Li2RaGeSe4 (space group I-42m, #121)
functional: r2SCAN
lattice constant a: 7.053 Å
lattice constant c: 8.641 Å

SnP2O3Cl8 (space group P-1, #2)
functional: r2SCAN+rVV10
mean electron effective mass: 1.10 electron masses

wurtzite-stannite Cu2ZnSiSe4, P substituting for Si (P_Si)
functional: r2SCAN with HSE06 band edges
emission width at 300 K (hole capture at charge 0): 0.27 eV

InGaO3 (space group R3m, #160), temperature: 300
functional: Boltzmann equation in PET-MAD, on a structure that the potential relaxed and DFT didn't
mean lattice thermal conductivity at 300 K by the Boltzmann equation in a learned potential: 21.30 W/(m K)
lattice thermal conductivity in its best direction at 300 K by the Boltzmann equation in a learned potential: 21.99 W/(m K)
lattice thermal conductivity in its worst direction at 300 K by the Boltzmann equation in a learned potential: 19.92 W/(m K)
ratio of the best direction's lattice thermal conductivity to the worst's at 300 K by the Boltzmann equation in a learned potential: 1.10
mean lattice thermal conductivity with one isotope of each element at 300 K by the Boltzmann equation in a learned potential: 21.42 W/(m K)
mean width of the phonons, as a share of their frequency, at 300 K by the Boltzmann equation in a learned potential: 1.44 %

ZrTiMn (space group Imma, #74)
functional: r2SCAN
mean Bader charge (Zr): 0.92 e
mean Bader charge (Ti): 0.34 e
mean Bader charge (Mn): -1.25 e

NaInS2 (space group R-3m, #166), T = 300 K
functional: r2SCAN
frequency below which heat is carried (50%): 66 cm-1
frequency below which heat is carried (90%): 182 cm-1

Co2NiPt3 (space group Cmmm, #65)
functional: r2SCAN
magnetisation: 0.91 T
spin polarisation at Fermi level: -59 %

Au3Ni2In (space group P-6m2)
functional: PET-OMat-S (machine-learned potential)
volume: 16.3 Å³ per atom

I4/mcm RbN3(100) on C2/c Nb2O5(001)
functional: r2SCAN+rVV10
work of separation: 0.69 J/m²
shortest distance across: 2.22 Å
interface dipole: -2.02 eV

Si (100) covered by MoSi2, with segregated Zr
functional: r2SCAN
interface energy: 1.41 J/m²

CsScIn2I6 (space group R3, #146)
functional: r2SCAN+rVV10
volume: 45.4 Å³ per atom

Hf6MoAl (space group I4/mmm, #139)
functional: r2SCAN
permittivity at 633 nm (ε1): -0.39
permittivity at 633 nm (ε2): 24

Cu4AuGa2 (space group Immm)
functional: r2SCAN
permittivity at 633 nm (ε1): -13
permittivity at 633 nm (ε2): 13

Ag5Zn2Al4 (space group C2/m, #12)
functional: r2SCAN
interband ε2 (3 eV): 13
interband ε2 (5 eV): 3.2

(11-20) ordered Cd0.5Hg0.5S0.5Se0.5 surface (space group P3m1, #156), t_film = 4.2 Å
functional: HSE06
surface electron affinity: 3.59 eV

LaCo2SbN (space group Cmcm)
functional: r2SCAN
log moment slope with log volume: 2.46
hydrostatic bulk modulus: 116 GPa